[r2SCAN+rVV10] CuSe2 (101) (Pnnm) on an AlAs (100) (F-43m) substrate (remark: this method failed a lab check: work of separation): work of separation = 1.21 J/m2
[r2SCAN+rVV10] B2O3 (01−11)/Ir (111) interface (remark: this method failed a lab check: a work of adhesion's change between two substrates): work of separation = 0.37 J/m2, W_adh (upper limit 2 × metal surface energy) = 0.37 J/m2, wetting angle = 151 deg
[r2SCAN+rVV10] SiS2 (100) (Ibam) on a ZnF2 (101) (P42/mnm) substrate: work of separation = 0.218 J/m2, shortest nearest-neighbour distance across the interface = 2.77 Å, interface dipole potential step ΔV = -0.912 eV
[r2SCAN+rVV10] TaO2 (100) (P42/mnm) on a SrMg2As2 (0001) (P-3m1) substrate (remark: this method failed a lab check: work of separation): work of separation = 0.96 J/m2
[r2SCAN+rVV10] MgCl2 (0001) (P-3m1) on a GeSb2Te4 (0001) (R-3m) substrate: work of separation = 0.175 J/m2, shortest nearest-neighbour distance across the interface = 3.72 Å, interface dipole potential step ΔV = -0.0336 eV
[r2SCAN+rVV10] ZrO2 (100) (P42/nmc) on a RbLuO2 (10-14) (R-3m) substrate: work of separation = 1.80 J/m2, shortest nearest-neighbour distance across the interface = 2.09 Å, interface dipole potential step ΔV = 1.93 eV
[r2SCAN+rVV10] I4/mmm In(101) on P63mc CdBr2(0001) [4H polytype] (remark: this method failed a lab check: work of separation): work of separation = 0.23 J/m2
[r2SCAN+rVV10] BeTe (111)B (F-43m) on a BaCu2S2 (101) (Pnma) substrate: work of separation = 1.08 J/m2, shortest nearest-neighbour distance across the interface = 2.00 Å, interface dipole potential step ΔV = 0.471 eV
[r2SCAN+rVV10] Zr2N2S (0001) (P63/mmc) on an As2Te3 (001) (C2/m) substrate: work of separation = 0.39 J/m2, shortest nearest-neighbour distance across the interface = 1.96 Å, interface dipole potential step ΔV = -0.08 eV
[r2SCAN+rVV10] HfSiO4 (100) (I41/amd) on a ZnTe (110) (F-43m) substrate: work of separation = 0.74 J/m2, shortest nearest-neighbour distance across the interface = 2.04 Å, interface dipole potential step ΔV = -0.14 eV
[r2SCAN+rVV10] Fm-3m Co2MnGa(100) on R-3m NaInS2(10-14) (remark: this method failed a lab check: work of separation): work of separation = 1.94 J/m2
[r2SCAN+rVV10] ZrAl3 (001) (I4/mmm) on a Pd7Se4 (010) (P21212) substrate: work of separation = 3.21 J/m2, shortest nearest-neighbour distance across the interface = 2.39 Å, junction contact potential = -0.89 eV
[r2SCAN+rVV10] Gd2O3 (110) (Ia-3) on a CuBSe2 (101) (I-42d) substrate: work of separation = 1.46 J/m2, shortest nearest-neighbour distance across the interface = 1.31 Å, interface dipole potential step ΔV = -2.34 eV
[r2SCAN+rVV10] Fm-3m Ag(100) on Pnma PtGe(011): work of separation = 1.83 J/m2, shortest nearest-neighbour distance across the interface = 2.48 Å, junction contact potential = -0.54 eV
[r2SCAN+rVV10] Pt (100) (Fm-3m) on a Ca2SiO4 (100) (Pnma) substrate (remark: this method failed a lab check: work of separation): work of separation = 1.02 J/m2
[r2SCAN+rVV10] AuSn (0001) (P63/mmc) on a BeS (110) (F-43m) substrate (remark: this method failed a lab check: work of separation): work of separation = 0.102 J/m2
[r2SCAN+rVV10] FeAl6 (100) (Cmcm) on a MoS2 (0001) (R3m) substrate, lattice match 2 (remark: this method failed a lab check: work of separation): work of separation = 0.694 J/m2
[r2SCAN+rVV10] LaPd3 (110) (Pm-3m) on a NbRuSb (110) (F-43m) substrate (remark: this method failed a lab check: work of separation): work of separation = 3.09 J/m2
[r2SCAN+rVV10] Cu(111) on LiCl(001) (rock salt structure) (remark: this method failed a lab check: a work of adhesion's change between two substrates): work of separation = 0.37 J/m2, W_adh (upper limit 2 × metal surface energy) = 0.37 J/m2, wetting angle = 143 deg
[r2SCAN+rVV10] ZnPdF6 (01-12) (R-3) on a ZnO (10-10) (P63mc) substrate: work of separation = 0.772 J/m2, shortest nearest-neighbour distance across the interface = 1.98 Å, interface dipole potential step ΔV = 1.51 eV
[r2SCAN+rVV10] TiC (100) (Fm-3m) on a Rb2S3 (110) (Cmc21) substrate (remark: this method failed a lab check: work of separation): work of separation = 0.506 J/m2
[r2SCAN+rVV10] ZrB2 (10-11) (P6/mmm) on an YIr2 (111) (Fd-3m) substrate: work of separation = 3.90 J/m2, shortest nearest-neighbour distance across the interface = 2.11 Å, junction contact potential = 0.65 eV
[r2SCAN+rVV10] P42/mnm GeO2(100) on Aea2 Si2CN4(100): work of separation = 1.51 J/m2, shortest nearest-neighbour distance across the interface = 1.65 Å, interface dipole potential step ΔV = -0.03 eV
[r2SCAN+rVV10] In (101) (I4/mmm) on a BaNiO3 (10-10) (P63/mmc) substrate (remark: this method failed a lab check: work of separation): work of separation = 0.94 J/m2
[r2SCAN+rVV10] bilayer PdPS (remark: this method failed a lab check: work of separation): work of separation = 0.453 J/m2
[r2SCAN+rVV10] La2SiO5 (−101)/Pt (001) interface (remark: this method failed a lab check: a work of adhesion's change between two substrates): work of separation = 1.21 J/m2, W_adh (upper limit 2 × metal surface energy) = 1.21 J/m2, wetting angle = 121 deg
[r2SCAN+rVV10] Ru (0001) (P63/mmc) on a Ti2AlN (0001) (P63/mmc) substrate: work of separation = 5.96 J/m2, shortest nearest-neighbour distance across the interface = 2.45 Å, junction contact potential = 0.41 eV
[r2SCAN+rVV10] P63/mmc Co(0001) on P4/mmm FeNi(101): work of separation = 5.05 J/m2, shortest nearest-neighbour distance across the interface = 2.46 Å, junction contact potential = 0.06 eV
[r2SCAN+rVV10] Fm-3m K2SiF6(110) on Fd-3m Ge(110): work of separation = 0.210 J/m2, shortest nearest-neighbour distance across the interface = 2.69 Å, interface dipole potential step ΔV = -0.466 eV
[r2SCAN+rVV10] Ni2Si (210)/Cr (110) interface: work of separation = 4.32 J/m2, W_adh (upper limit 2 × metal surface energy) = 4.32 J/m2, wetting angle = 68 deg, interfacial separation = 1.94 Å
[r2SCAN+rVV10] CaF2 (111) (Fm-3m) on an YF3 (101) (Pnma) substrate: work of separation = 0.87 J/m2, shortest nearest-neighbour distance across the interface = 2.21 Å, interface dipole potential step ΔV = -0.60 eV
[r2SCAN+rVV10] La2Si2O7 (001) (P21/c) on an AlO2H (100) (Pnma) substrate: work of separation = 0.690 J/m2, shortest nearest-neighbour distance across the interface = 1.91 Å, interface dipole potential step ΔV = 1.58 eV